| Formula | Symmetry | Method | Formation energy [eV/atom] |
|---|---|---|---|
| C<sub>6</sub>Cl<sub>4</sub>F<sub>8</sub>N<sub>2</sub>O<sub>6</sub> | P-1 | r2SCAN+D3(BJ) | -0.85 |